Computed values

high tridymite (silica), [11-20], [0001] shear strain component = +0.75% | GGA-PBEsol | CBM effective mass 0.58 m₀ [observed: SiO2 (amorphous): electron mass 0.5 m_e (film, tunnelling effective mass, thermally grown thin oxide, Fowler-Nordheim tunnelling)]
strontium zinc technetium oxide (Sr3ZnTc2O9) in P-3m1 | r²SCAN | CBM effective mass 1.70 m₀
lutetium scandium indium nitride (LuSc2InN4) in I4/mmm | AK13 | CBM effective mass 0.45 m₀
BiTiBaNaO6 in F-43m | rMS-RPBEl | CBM effective mass 0.33 m₀
zinc nitride (ZnN6) in C2 | HSE (remark: doubtful) | CBM effective mass 1.54 m₀
AuS2Cl in C222_1 | r2SCAN+D4 | CBM effective mass 1.05 m₀
barium hexaselenohypodiphosphate in R-3 | r2SCAN+rVV10 | CBM effective mass 0.37 m₀
rubidium lithium protactinium telluride (Rb2LiPaTe4) in P2/m | r2SCAN+rVV10 | CBM effective mass 10.00 m₀
Ca2ScNpN4 in P2/m | r²SCAN | CBM effective mass 0.42 m₀
K2FeAs2O8 in P-3 | r2SCAN+U | CBM effective mass 46.00 m₀
cesium praseodymium titanium sulfide (CsPrTiS4) in P2_1/m | r2SCAN+rVV10 | CBM effective mass 2.10 m₀
ruthenium phosphide (RuP3) in P-1 | r²SCAN | CBM effective mass 0.78 m₀